DFT results

Cs2MnSnBr6 (Fm-3m, #225) | r2SCAN+U+rVV10 | magnetization M: 0.00 μ_B/atom
Cs3ScNp2Te6 (C2/m) | r2SCAN+rVV10 shifted to the HSE06 gap | computed onset–gap separation (E_onset − E_gap): 0.52 eV | direct absorption edge (α = 10 μm⁻¹): 2.11 eV | direct absorption coefficient at 589 nm: 9.6 per μm | photovoltaic efficiency limit of a 0.5 μm film from direct optical transitions: 17.6 %
Ta2NbC2Si (I4mm, #107) | PET-MAD-S 1.6 (machine-learned potential) | lowest zone-center optical phonon frequency (negative if imaginary): 81.96 cm⁻¹
Cu2HgGeSeS3 (Cm), Se vacancy, in the growth that favours it most | r2SCAN with HSE06 band edges | defect formation energy E^f for a mid-gap Fermi level: 0.97 eV